DFT results

formula  space group  case  theory  position of the strongest infrared absorption line in the range 85 to 118 cm⁻¹ [cm^-1]  IIR of the most intense line in the range 85–118 cm⁻¹ [km/mol per formula unit]  total IR intensity per unit volume between 85 and 118 cm⁻¹ [km/mol per Å³]  strength of the most intense infrared absorption line from 85 to 118 cm⁻¹, normalised to the whole-spectrum total [%]  frequency of the highest optical mode at q = 0 neglecting LO–TO splitting [cm^-1]
Ba3Ga3Ge2TaO14  P321  window: 85 118  r2SCAN  104  138  0.44  1  827